DFT results

(110) Ta5Mn4Ru surface (#123), treated as non-magnetic / DFT (r2SCAN) / surface energy σ 3.07 J/m2